{"compound": "AcAs", "space_group": "No. 225", "method": "HSEsol", "net moment per formula unit [μB]": 0.00}
{"compound": "YNi2Th2N5", "space_group": "Immm", "method": "DFT-r2SCAN", "total spin moment per formula unit [μB]": 0.00}